Computed values

Compound; Symmetry; System; Method; Result
tetragonal UMnSbN; P4/nmm; compare: mixture; PBE; "volume in PBE 17.99 Å³ per atom; formation energy in PBE -0.649 eV per atom; largest moment on an atom in PBE 3.07 μB"
NaPbF3; R3c; compare: mixture; PBE; "volume in PBE 17.26 Å³ per atom; formation energy in PBE -2.493 eV per atom"
MgTi2Rh5Pd4; Pmm2; compare: mixture; PBE; "volume in PBE 14.78 Å³ per atom; formation energy in PBE -0.560 eV per atom"
monoclinic Bi4O5Se; P2/c; compare: mixture; PBE; "volume in PBE 18.80 Å³ per atom; formation energy in PBE -1.043 eV per atom"